MgZnMo2O8 [P2, #3] by DFT (PBEsol) => cell volume 130.2 Å³, number of formula units Z 1
Cd3SnS3Se [R3m, #160] by DFT (r2SCAN) => conventional cell volume (hexagonal axes) 527.6 Å³, number of formula units Z 3
Bi5Ir3Mo12O48 [R3] by DFT (r2SCAN) => unit cell volume (hexagonal axes, 204 atoms) 4145 Å³, volume per atom 20.32 Å³
2H-SnS2 [P-3m1] by PET-MAD-S 1.6+D3(BJ) (machine-learned potential) => unit cell volume 68.69 Å³, number of atoms in the cell 3
SrZn2P2 [I4/mmm, #139] by PET-OMat-S (machine-learned potential) => unit-cell volume 203.5 Å³, number of atoms in the cell 10, volume per atom 20.35 Å³
GdRuSn [Pnma] by PBE+U => unit cell volume (12 atoms) 266.4 Å³
Ba3Rh4Pb4 [I-43m] by DFT (r2SCAN) => volume of the conventional unit cell (Z = 2) 592.5 Å³
TiVN [P3m1] by DFT (LDA) => cell volume V (3 atoms) 32.69 Å³, volume per atom 10.90 Å³
Ge2STe [P4/mmm, #123] by SevenNet-l3i5 (machine-learned potential) => unit cell volume 95.83 Å³, number of formula units Z 1, volume per atom 23.96 Å³
HfZr2CN2 [Immm] by DFT (r2SCAN) => unit-cell volume 146.9 Å³, number of formula units Z 2
rock-salt NiO by DFT (r2SCAN) (remark: not the ground state; doubtful) => volume of the conventional unit cell (Z = 4) 73.51 Å³, volume per atom 9.188 Å³
NaCeO(AsO4) [C2/c] by DFT (r2SCAN) => volume of the conventional unit cell (32 atoms) 489.9 Å³, volume per atom 15.31 Å³
SrRhTeO6 [P312, #149] by DFT (r2SCAN) => cell volume 126.9 Å³, number of atoms in the cell 9
Cs4BaMnSe4 [I-4, #82] by DFT (PBE) => cell volume V (20 atoms) 827.0 Å³
NaCuLu2O4 [I-4m2, #119] by AM05 => conventional cell volume (Z = 2) 201.0 Å³, volume per atom 12.56 Å³
Sn2SSe2Te [P3m1, #156] by rVV10 => conventional cell volume (6 atoms) 165.7 Å³
LiAlSi2O6 [I-4, #82] by DFT (r2SCAN) => volume of the unit cell (40 atoms) 487.2 Å³
Ge3N4 [I-43d, #220] by BLYP => conventional cell volume 343.0 Å³, number of atoms in the cell 28
CrCu3Te4 [P-43m, #215] by MACE-MPA-0 (machine-learned potential) => unit-cell volume (8 atoms) 215.1 Å³
HfZrCu [I4mm] by DFT (r2SCAN) => volume of the unit cell (6 atoms) 113.6 Å³
La4Zn2O [I4/mmm, #139] by MACE-MPA-0 (machine-learned potential) => conventional cell volume 375.7 Å³, number of formula units Z 2, volume per atom 26.84 Å³
Sc2Co3Ga [P6_3/mmc, #194] by DFT (r2SCAN) => unit cell volume 174.2 Å³, number of atoms in the cell 12, volume per atom 14.52 Å³
PbMgSnHgTe4 [P2/m, #10] by vdW-DF3-opt1 => unit cell volume 238.2 Å³, number of atoms in the cell 8
Ta4Rh [I4/m] by MACE-MPA-0 (machine-learned potential) => unit cell volume (10 atoms) 172.4 Å³
K2Pt [Fm-3m, #225] by DFT (r2SCAN) (remark: doubtful: two programs disagree under PBEsol) => volume of the unit cell (12 atoms) 431.9 Å³
wurtzite MgTe [P6_3mc, #186] by hybrid DFT (HSE06) => unit cell volume 134.7 Å³, number of atoms in the cell 4
CaCu3 [R-3m, #166] by PET-OMat-S (machine-learned potential) => unit cell volume (hexagonal axes, Z = 3) 218.7 Å³
hexagonal InGaO3 [P6_3/mmc, #194] by MACE-MPA-0+D3(BJ) (machine-learned potential) => unit cell volume 118.0 Å³, number of atoms in the cell 10
Tl2Zr6N5 [P-3m1, #164] by DFT (r2SCAN) => unit-cell volume 194.0 Å³, number of formula units Z 1, volume per atom 14.92 Å³
Sr2TiHfO6 [P4/mmm, #123] by DFT (PBEsol) => unit cell volume 128.2 Å³, number of formula units Z 1
CuTaF6 [P4_2/mcm, #132] by DFT (r2SCAN) => unit cell volume (16 atoms) 201.5 Å³
Al3Rh2 [P-3m1] by hybrid DFT (HSE06) => unit-cell volume 75.82 Å³, number of formula units Z 1, volume per atom 15.16 Å³